First-principles data

According to DFT-r2SCAN, Mg4Ag5Al (space group P4/mmm) has a formation enthalpy of -0.17 eV atom⁻¹.
At the DFT-PBEsol level, AlHf3N2 (space group P63/mmc) shows a volumetric mass density of 11.65 g/cm³, an energy above the lowest-energy combination of other phases of 15 meV per atom and a density of states at the Fermi level of 0.35 per eV per atom.
According to r²SCAN + SOC, hole carriers in calcium peroxide (CaO2) (space group C2/c) has a thermoelectric power (TEP) at room temperature with doping of 1e+18 per cubic centimetre of 561 μV K⁻¹, a thermoelectric power (TEP) at room temperature with doping of 1e+19 per cubic centimetre of 364 μV K⁻¹, a thermoelectric power (TEP) at room temperature with doping of 1e+20 per cubic centimetre of 178 μV K⁻¹ and a thermoelectric power (TEP) at room temperature with doping of 1e+21 per cubic centimetre of 56 μV K⁻¹.
According to DFT-r2SCAN, pyrochlore Cd2Ru2O7 has an E_hull of 0.0 meV per atom, a cohesive energy per atom of 4.36 eV atom⁻¹ and a volumetric mass density of 6.88 g/cm³.
According to r²SCAN+rVV10, K6CoSe4 (space group P63mc) has a shear modulus of 11.3 GPa, a modulus of elasticity of 29.2 GPa, a Poisson ratio of 0.29, a volumetric mass density of 2.93 g/cm³, an incompressibility K of 22.7 GPa and a universal anisotropy index A^U of 0.24.
At the r²SCAN+rVV10 level, Na2BeTe2 (space group Ibam) shows a Bader partial charge averaged over Na sites of 0.85 e, a Bader partial charge averaged over Be sites of 1.53 e and a Bader partial charge averaged over Te sites of -1.61 e.
At the r²SCAN+rVV10 level, KPbInBr6 (space group P-31c) shows a magnitude of CQ(Br) of 160 MHz and a max. NQR freq. (Br) of 89.3 MHz.
According to PET-OMat-S (machine-learned potential), the (001) surface of Pd13Sn2 (space group P-1) (15.4 Å film) has a surface formation energy of 1.46 J/m².
According to DFT-r2SCAN, SrLa2 (space group P-3m1) has a resistivity–mean free path product along the worst axis of 44.4 ×10⁻¹⁶ Ω m².
At the EAM (force field) level, FeCo3Ni4 (space group Immm) (remark: without LO-TO splitting) shows a highest Γ-point phonon frequency of 316 cm-1.
According to DFT-r2SCAN, Ca2AlNbO6 (space group P21/c) has a mean CLTE (1000 K) of 10.5 ×10⁻⁶ K⁻¹ and a mean CLTE (1300 K) of 10.6 ×10⁻⁶ K⁻¹.
According to r²SCAN+U+rVV10 shifted to the HSE06 gap, K3Na3FeCl8 (space group C2/m) has a photon energy hν at the 1 per micron onset of direct absorption of 5.40 eV, a computed onset energy in excess of the band gap Eg of 1.49 eV, a photon energy hν at the 10 per micron onset of direct absorption of 6.69 eV, an absorption coefficient at 589 nm from direct transitions of 0.00 per μm and an ideal solar cell efficiency η (thickness L = 0.5 μm, direct absorption) of 0.0 %.
According to DFT-r2SCAN, NiCuBi2 (space group P-3m1) has an intraband plasma frequency of 6.12 eV, a square root of the mean-square Fermi velocity of 8.82 ×10⁵ m/s, a product of resistivity and mean free path of 12.0 ×10⁻¹⁶ Ω m², a ħω_p,min of 4.85 eV, a largest principal plasma frequency of 6.67 eV and a resistivity scaling figure of merit ρλ for the best axis of 10.3 ×10⁻¹⁶ Ω m².
At the DFT-HSE06 level, NaAlSe2 (space group C2) (+2.4% uniaxial strain along [010], other dimensions held) shows a computed energy band gap of 3.64 eV.
At the DFT-r2SCAN level, LiHoPtSn (space group F-43m) shows an occupation n_5d per Ho atom of 2.4, a barycentre of the filled part of the Ho 5d band referenced to the valence band edge Ev of -2.56 eV, an occupation n_5d per Pt atom of 9.0, a barycentre of the filled part of the Pt 5d band referenced to the valence band edge Ev of -3.60 eV, an occupation n_5s per Sn atom of 1.3 and a barycentre of the filled part of the Sn 5s band referenced to the valence band edge Ev of -8.06 eV.
At the DFT-r2SCAN level, Co4AgSb12 (space group Im-3) shows a V/N of 22.1 Å³ per atom.
According to DFT-PBEsol, SrTa2S5O (space group Cm) (remark: without LO-TO splitting) has a highest Γ-point phonon frequency of 553 cm-1.
According to DFT-r2SCAN, ScAuSi (space group P63mc) has an elastic constant C11 of 225 GPa, an elastic constant C12 of 117 GPa, an elastic constant C13 of 68.3 GPa, an elastic constant C33 of 174 GPa and an elastic constant C44 of 73.1 GPa.
At the DFT-PBEsol level, Ba2MgS2Br2 (space group I4/mmm) (-2% biaxial strain in the (100) plane) shows a lowest optical phonon frequency at Γ (imaginary shown as negative) of 49.10 cm-1, a ⟨ε∞⟩ of 4.533 and a direction-averaged n(0) of 2.129.
At the DFT-HSE06 level, ordered In2.5Ga0.5F4 (space group I-4) shows a computed energy band gap of 3.11 eV.
At the r²SCAN+rVV10 level, trigonal Te(10-10) covered by cubic HfN(100) shows a closest atomic contact across the interface of 2.83 Å and an interfacial dipole of -2.41 eV.
According to DFT-r2SCAN, orthorhombic molybdenum trioxide has a crystal cohesive energy of 5.58 eV atom⁻¹. Measurements on it find a cohesive energy of 2136 kJ/mol (orthorhombic, atomization energy at 0 K).
At the r²SCAN+rVV10 level, P-3m1 CaMg2As2(0001) on C2/c MgGeO3(110) shows an interfacial work of separation of 0.81 J/m², a closest atomic contact across the interface of 1.97 Å and an interfacial dipole of 0.05 eV.
According to HSE06 + SOC, hole carriers in ordered CdSe0.25S0.75 (space group R3m) has a thermoelectric power (TEP) at 900 K with doping of 1e+18 per cubic centimetre of 600 μV K⁻¹, a thermoelectric power (TEP) at 900 K with doping of 1e+19 per cubic centimetre of 404 μV K⁻¹, a thermoelectric power (TEP) at 900 K with doping of 1e+20 per cubic centimetre of 219 μV K⁻¹ and a thermoelectric power (TEP) at 900 K with doping of 1e+21 per cubic centimetre of 96 μV K⁻¹.
At the r²SCAN+rVV10 level, K2NiSb2 (space group Cmcm) shows a zz component of the Ni electric-field-gradient tensor in its principal axis system of -5.78 ×10²¹ V/m², an asymmetry parameter of the electric field gradient at Ni of 0.42, a magnitude of CQ(Ni) of 22.7 MHz, a max. NQR freq. (Ni) of 11.7 MHz, a zz component of the Sb electric-field-gradient tensor in its principal axis system of 28.4 ×10²¹ V/m² and an asymmetry parameter of the electric field gradient at Sb of 0.07.
According to SevenNet-l3i5 (machine-learned potential), ZrNbWN3 (space group P-3m1) has a Voigt–Reuss–Hill shear modulus of 95.62 GPa, an E_VRH of 258.3 GPa, an elastic stiffness constant C11 of 407.5 GPa, an elastic stiffness constant C12 of 222.3 GPa, an elastic stiffness constant C13 of 218.8 GPa and an elastic stiffness constant C33 of 462.1 GPa.
According to HSE06+D3, Al6TeSe2S3 (space group P3m1) (on the lattice of Ga6TeSe2S3) has a mean NN distance of 2.418 Å and an average distance from the Al site to its 4 nearest neighbors of 2.456 Å.
At the PET-OMat-S (machine-learned potential) level, Sn4GeSe5 (space group I4) shows a V/N of 27.1 Å³ per atom.
At the DFT-r2SCAN level, MgIn2GeN4 (space group Pc) shows an incompressibility of 150 GPa.
According to PBE0, ordered AcZrTa0.5Nb0.5O6 (space group P2) has an ion-clamped dielectric constant of 3.82, a lowest zone-centre optical mode frequency of 43 cm-1 and a highest zone-centre vibrational frequency including the LO shift of 769 cm-1.
At the DFT-PBEsol level, BeZn4S3Se2 (space group R3m) shows a hole effective mass (harmonic mean over directions) of 0.360 m_e, a Voigt–Reuss–Hill shear modulus of 33.75 GPa, an E_VRH of 88.01 GPa, an elastic stiffness constant C11 of 123.1 GPa and an elastic stiffness constant C12 of 51.20 GPa.
According to MVS, Gd2CrO6 (space group I-42m) has a hole effective mass (harmonic mean over directions) of 2.335 m_e and a maximum spin magnetic moment on a single atom of 6.752 μB.